As3Ga4In4P5 (Pmm2); DFT-PBEsol; cell volume V 377.9 Å³; number of formula units Z 1; volume per atom 23.62 Å³
LaMg2O5Sc (Cmcm); DFT-r2SCAN; cell volume V 422.6 Å³; number of formula units Z 4
InO6RuSr2 (P2_1/c); DFT-r2SCAN; cell volume V (Z = 2) 260.6 Å³
Cu3NbO4 (P2/c); DFT-r2SCAN; cell volume V (16 atoms) 204.0 Å³; volume per atom 12.75 Å³